First-principles data

[r2SCAN+rVV10] magnesium cadmium sulfide (MgCd₄S₅) [R3m]: electron mass (in the ab plane) = 0.19 m_e, electron mass (along c) = 0.21 m_e
[r2SCAN+rVV10] C₂₄H₂₂Cu₂I₂N₄ [P1̄]: electron mass (at 18° from c) = 1.4 m_e, electron mass (at 12° from the normal to the bc plane) = 4.8 m_e, electron mass (at 24° from [11−1]) = 13 m_e
[r2SCAN+rVV10] radium cerium sulfide (Ra₂CeS₄) [Pbam]: electron mass (along c) = 24 m_e
[r2SCAN+rVV10] calcium cadmium chloride (CaCd₅Cl₁₂) [C2/m]: electron mass (along b) = 0.39 m_e, electron mass (along a) = 0.39 m_e, electron mass (normal to the ab plane) = 0.51 m_e
[r²SCAN] Ca₂BN₂Cl [R3̄m]: electron mass (in the ab plane) = 0.43 m_e, electron mass (along c) = 0.58 m_e
[r2SCAN+rVV10] C₁₀H₄I₂ [P2₁/c]: electron mass (at 15° from [10−1]) = 1.1 m_e, electron mass (at 22° from [101]) = 2.7 m_e
[r2SCAN+rVV10] cesium tantalum sulfide (Cs₃TaS₄) [Pnma]: electron mass (along a) = 1.7 m_e, electron mass (along c) = 2.3 m_e, electron mass (along b) = 3.2 m_e
[r2SCAN+U+rVV10] sodium thallium molybdenum chloride (NaTlMoCl₆) [P3̄1c]: electron mass (in the ab plane) = 4.7 m_e
[r²SCAN] FrPoF6 [R-3m]: electron mass (in the ab plane) = 1.1 m_e, electron mass (along c) = 1.7 m_e
[r2SCAN+rVV10] silver gold selenide (AgAuSe) [Cc]: electron mass (along b) = 0.19 m_e, electron mass (along c) = 0.23 m_e, electron mass (normal to the bc plane) = 0.42 m_e
[r2SCAN+rVV10] C₄H₁₂ORe [C2/c]: electron mass (at 5° from the normal to the ab plane) = 40 m_e
[r2SCAN+rVV10] C₁₀H₁₃Cl₂N₃O₄ [P1̄]: electron mass (at 6° from [1−10]) = 4.9 m_e, electron mass (at 4° from [110]) = 7.1 m_e, electron mass (at 3° from the normal to the ab plane) = 30 m_e